Within G₀W₀@r²SCAN, with spin-orbit coupling where it matters, averaged at 300 K, over all directions, ZnBeSi₂P₄ (I4̄) (start: r²SCAN, carriers: holes) is found to have a direction-averaged hole mass from G0W0 of 0.55 m0.